Simulation summary

When Pd$_6$Ge$_2$Si (P$\bar{6}$, No. 174) is calculated with PBEsol, the unit-cell volume is 130.5 Å³, the number of formula units Z is 1 and the volume per atom is 14.50 Å³.
When spinel MnO$_2$ is calculated with PBEsol (remark: not the ground state), the unit cell volume is 515.9 Å³, the number of atoms in the cell is 48 and the volume per atom is 10.75 Å³.
When Cu$_2$ScInO$_2$Te$_2$ (P4mm, No. 99) is calculated with BLYP+U, the volume of the conventional unit cell is 160.6 Å³ and the number of formula units Z is 1.
When the scandium indium bromide ScInBr$_4$ (C2/m, No. 12) is calculated with r2SCAN+rVV10, the unit cell volume (12 atoms) is 378.6 Å³ and the volume per atom is 31.55 Å³.
We ran r²SCAN on Ba$_2$P$_6$O$_{17}$ (P2$_1$/c, No. 14) and found that its volume of the unit cell is 908.5 Å³ and its number of formula units Z is 2.
When In2GaAlSb4 (Amm2) is calculated with HSE06, the cell volume (16 atoms) is 511.7 Å³.
We ran SG4 on CdHgZn2Te4 (P-42m) and found that its conventional cell volume (8 atoms) is 247.8 Å³.
We ran BLYP on Cs2W3O9(TeO3) (P63) and found that its cell volume V (Z = 2) is 643.7 Å³.
We ran MACE-MPA-0 (machine-learned potential) on Sc3BiSbTe (C2) and found that its cell volume is 629.0 Å³, its number of atoms in the cell is 24 and its volume per atom is 26.21 Å³.
We ran r²SCAN on the Ca-In-Ga compound Ca$_4$InGa$_2$ (R$\bar{3}$m, No. 166) and found that its unit cell volume (hexagonal axes, 21 atoms) is 603.3 Å³.
We ran AM05 on the rubidium sodium fluoride Rb$_3$NaF$_4$ (Pm$\bar{3}$m, No. 221) and found that its unit cell volume is 165.5 Å³ and its number of atoms in the cell is 8.
We ran HSEsol on the Eu-Cu compound EuCu (P6$_3$/mmc, No. 194) and found that its cell volume (8 atoms) is 233.1 Å³ and its volume per atom is 29.14 Å³.
When CsCa(OH)3 (R3c) is calculated with r2SCAN+rVV10, the conventional cell volume (hexagonal axes, 48 atoms) is 627.4 Å³.
We ran r²SCAN on InAl2N3 (Cmc21) and found that its conventional cell volume is 285.7 Å³ and its number of formula units Z is 4.
We ran r2SCAN+D4 on LiSbS$_2$ (R$\bar{3}$, No. 148) and found that its conventional cell volume (hexagonal axes, 72 atoms) is 1555 Å³ and its volume per atom is 21.60 Å³.
We ran PBEsol on MgTaRuCu (P42/mmc) and found that its volume of the conventional unit cell is 119.0 Å³ and its number of formula units Z is 2.
We ran PET-MAD-S 1.6 (machine-learned potential) on the thallium niobium germanide TlNbGe$_2$ (P6$_3$mc, No. 186) (remark: doubtful: it relaxed to a cell whose proportions differ from the given one's by over 8%) and found that its cell volume is 170.9 Å³ and its number of atoms in the cell is 8.
We ran PBEsol on the barium strontium molybdenum oxide BaSrMo$_2$O$_6$ (P4/mmm, No. 123) and found that its unit-cell volume (10 atoms) is 126.8 Å³.
We ran PBEsol on Al$_2$GaInN$_3$P (Pm, No. 6) and found that its volume of the conventional unit cell (Z = 1) is 110.6 Å³.
When CaNiCu2 (R3m) is calculated with vdW-DF-cx, the unit cell volume (hexagonal axes) is 205.4 Å³, the number of formula units Z is 3 and the volume per atom is 17.11 Å³.
When LaB$_2$C$_2$ (P4/mbm, No. 127) is calculated with r²SCAN, the volume of the unit cell (Z = 2) is 116.1 Å³.
When the Ag-In-Sn compound Ag$_3$In$_2$Sn$_3$ (R$\bar{3}$m, No. 166) is calculated with LDA, the cell volume (hexagonal axes, Z = 3) is 517.9 Å³ and the volume per atom is 21.58 Å³.
When ZnCu$_2$GeTe$_3$S (Cm, No. 8) is calculated with PBEsol, the unit cell volume (Z = 2) is 388.0 Å³ and the volume per atom is 24.25 Å³.
When Pd$_4$SiGe (Imma, No. 74) is calculated with BEEF-vdW, the unit cell volume is 376.1 Å³, the number of formula units Z is 4 and the volume per atom is 15.67 Å³.